First-principles data

We ran r²SCAN, against HSE06's band edges on lithium on the magnesium site in MgLaPO (space group P4/nmm) and found that its acceptor charge transition level referenced to the VBM is 0.23 eV and its ionisation energy of the defect's deepest level with respect to the closer band edge is 0.23 eV.
We ran r²SCAN+rVV10, against HSE06's band edges on lithium on the magnesium site in Mg4As2Te (space group Fd-3m) and found that its acceptor charge transition level referenced to the VBM is 0.52 eV and its ionisation energy of the defect's deepest level with respect to the closer band edge is 0.52 eV.
When the fluorine interstitial in zircon (ZrSiO4) is calculated with r²SCAN, against HSE06's band edges, the acceptor charge transition level referenced to the VBM is 2.27 eV.
We ran a hydrogen-like model (on r²SCAN+rVV10's band mass) on zinc on the gallium site in CuAu-I ordered GaInAs2 (remark: a hydrogen-like estimate) and found that its acceptor charge transition level referenced to the VBM is 0.02 eV and its ionisation energy of the defect's deepest level with respect to the closer band edge is 0.02 eV.